DFT results

- SnWSSe3 (Pm): r²SCAN+rVV10 unit cell volume (Z = 1) 141.8 Å³
- K2MnGeF6 (No. 148): r²SCAN unit cell volume (hexagonal axes, 30 atoms) 464.0 Å³, volume per atom 15.47 Å³